r2SCAN with HSE06 band edges predicts that substitutional niobium on the titanium site in TiSn2O4 (P42/mbc) has a transition level ε(-1/0) measured from the VBM of 1.62 eV.
hybrid DFT (HSE06) predicts that interstitial titanium in rhombohedral BaTiO3 has a transition level ε(+3/+4) measured from the VBM of 2.23 eV, a transition level ε(+3/+4) measured down from the CBM of 1.97 eV, a transition level ε(+2/+3) measured from the VBM of 3.86 eV and a transition level ε(+2/+3) measured down from the CBM of 0.35 eV.
r2SCAN with HSE06 band edges predicts that substitutional silicon on the boron site in Cs3B6H12Se4Br (P63mc) (site 6c at 0.44 0.56 0.67) has a transition level ε(-1/+1) measured from the VBM of 3.15 eV and a transition level ε(-1/+1) measured down from the CBM of 2.47 eV.
r2SCAN+rVV10 with HSE06 band edges predicts that substitutional nitrogen on the oxygen site in C10H8Cl4O6Pb (C2/c) (site 8f at 0.12 0.09 0.71) has a transition level ε(0/+1) measured from the VBM of 0.81 eV, a transition level ε(0/+1) measured down from the CBM of 3.87 eV, a transition level ε(-1/0) measured from the VBM of 1.92 eV and a transition level ε(-1/0) measured down from the CBM of 2.75 eV.
r2SCAN+rVV10 with HSE06 band edges gives hydrogen at an interstitial site in HgGa4Sb4Te (R3m) a transition level ε(-1/+1) measured from the VBM of 0.28 eV and a transition level ε(-1/+1) measured down from the CBM of 0.29 eV.
r2SCAN with HSE06 band edges predicts that S on F's site in KAsF6 (R-3m) (remark: further charges may be stable) has a transition level ε(-1/0) measured from the VBM of 5.77 eV and a transition level ε(-1/0) measured down from the CBM of 2.19 eV.
r2SCAN with HSE06 band edges predicts that Al vacancy in InAlP2 (P-4m2) has a transition level ε(+1/+3) measured from the VBM of 0.26 eV, a transition level ε(+1/+3) measured down from the CBM of 2.01 eV, a transition level ε(-2/+1) measured from the VBM of 1.24 eV, a transition level ε(-2/+1) measured down from the CBM of 1.03 eV, a transition level ε(-3/-2) measured from the VBM of 1.32 eV and a transition level ε(-3/-2) measured down from the CBM of 0.95 eV.
DFT (r2SCAN) gives Zr on Y's site next to Zr on Y's site in cubic Y2O3 (Ia-3) a transition level ε(0/+2) measured from the VBM of 4.07 eV, a transition level ε(-1/0) measured from the VBM of 4.63 eV and a transition level ε(-2/-1) measured from the VBM of 4.82 eV.
r2SCAN with HSE06 band edges predicts that substitutional hafnium on the erbium site in zircon-type ErPO4 (remark: 4f levels left out) has a transition level ε(0/+1) measured from the VBM of 6.04 eV, a transition level ε(0/+1) measured down from the CBM of 2.05 eV, a transition level ε(-3/-2) measured from the VBM of 7.09 eV and a transition level ε(-3/-2) measured down from the CBM of 0.99 eV.
hybrid DFT (HSE06) predicts that substitutional nitrogen on the oxygen site in TbTaO4 (C2/c) (site 8f at 0.24 0.47 0.21) (remark: 4f levels left out) has a transition level ε(+2/+3) measured from the VBM of 1.17 eV and a transition level ε(+2/+3) measured down from the CBM of 4.54 eV.
r2SCAN+rVV10 with HSE06 band edges gives substitutional aluminum on the zinc site in MgCdZn2Se4 (I-42m) a transition level ε(0/+1) measured from the VBM of 2.40 eV and a transition level ε(0/+1) measured down from the CBM of 0.03 eV.
r2SCAN with HSE06 band edges predicts that substitutional fluorine on the oxygen site in tuite (Ca3(PO4)2) (site 6c at 0 0 0.32) has a transition level ε(-1/+1) measured from the VBM of 5.01 eV and a transition level ε(-1/+1) measured down from the CBM of 2.48 eV.